DFT results

r²SCAN+rVV10 run on Tl3AsPo3 [R3m] finished: reflectance (450 nm) = 49 %, reflectance (550 nm) = 47 %, reflectance (633 nm) = 46 %, reflectance (650 nm) = 45 %
r2SCAN meta-GGA run on ScBe5 [P6/mmm] finished: bulk modulus = 111 GPa
r2SCAN meta-GGA run on BaMgCuAs2 [I-4m2] finished: field gradient Vzz (Ba) = 1.25 ×10²¹ V/m², field gradient's asymmetry (Ba) = 0.00, quadrupole coupling size (Ba) = 7.13 MHz, highest NQR line (Ba) = 3.56 MHz, field gradient Vzz (Mg) = 0.36 ×10²¹ V/m², field gradient's asymmetry (Mg) = 0.00
r²SCAN+U run on CaVO3 [C2/c] finished: field gradient Vzz (Ca) = -1.93 ×10²¹ V/m², field gradient's asymmetry (Ca) = 0.79, quadrupole coupling size (Ca) = 1.90 MHz, highest NQR line (Ca) = 0.381 MHz, field gradient Vzz (V) = 3.32 ×10²¹ V/m², field gradient's asymmetry (V) = 0.53
r²SCAN+rVV10 run on Ag2PbCuBr6 [P1] finished: net magnetic moment = 0.10 μB per atom
HSE06 hybrid DFT run on monoclinic ZrO2, fluorine interstitial neighboring a lanthanum-on-zirconium substitution (remark: F_i can rearrange into a lower defect) finished: binding energy (positive if they attract) (Fermi level at mid-gap) = 0.49 eV, binding energy (positive if they attract) (Fermi level at the conduction band's bottom) = 0.49 eV
r2SCAN meta-GGA run on EuAg2SnS4 [I222] finished: band centre from the valence band top (filled shells, Sn 5s) = -9.97 eV, electrons per atom (filled shells, Sn 5p) = 2.0, electrons per atom (filled shells, S 3p) = 4.8, band centre from the valence band top (filled shells, S 3p) = -4.11 eV
r²SCAN+rVV10 run on KLiYCl5 [C2/c] finished: mean Bader charge (K) = 0.88 e, mean Bader charge (Li) = 0.90 e, mean Bader charge (Y) = 2.19 e, mean Bader charge (Cl) = -0.80 e